CoTi2S4 (C2/m) was studied in MACE-MPA-0 (machine-learned potential), where its unit-cell volume equals 222.8 Å³, its number of formula units Z equals 2 and its volume per atom equals 15.91 Å³.